* WC-type molybdenum mononitride, isolated In impurity: DFT-r2SCAN (remark: it replaces Mo) heat of solution at saturation 2.38 eV, change of volume 5.5 Å³ per solute atom
* orthorhombic Sc2Te [#62], isolated W impurity: DFT-r2SCAN (remark: it replaces Te) heat of solution at saturation 0.78 eV, change of volume 2.4 Å³ per solute atom